Q: What does r2SCAN give for Sr2Pb2Cu3CmO8 [P2/m, No. 10]?
A: The net moment is 0.00 μB per formula unit.

Q: What does r2SCAN+rVV10 give for TlCmTe2 [R-3m, No. 166]?
A: The net moment is 0.00 μB per formula unit.

Task: estimate the r2SCAN result for Cm(OH)2Cl [P21/m].
Answer: net moment 0.00 μB per formula unit

Task: estimate the r2SCAN result for Cm2O2(CN2) [P-3m1].
Answer: net moment 0.00 μB per formula unit